Simulation summary

Q: What does HSE06 give for C11H11NO5Zn in P-1?
A: The computed smallest direct gap is 4.48 eV and the computed band gap in the presence of spin-orbit coupling is 4.45 eV.

Task: estimate the r2SCAN+rVV10 result for C26H46O4 in P-1.
Answer: volume per atom 7.7 Å³ per atom

Q: What does r2SCAN+rVV10 give for cubic Li2Te(110) covered by cubic TiN(100)?
A: The shortest nearest-neighbor distance across the interface is 2.17 Å and the interfacial dipole is -0.346 eV.

Task: estimate the MACE-MPA-0 (machine-learned potential) result for Ag2Au3Sn in P1.
Answer: polycrystalline transverse sound velocity 1.094 km/s and Debye temperature derived from elastic moduli 138.5 K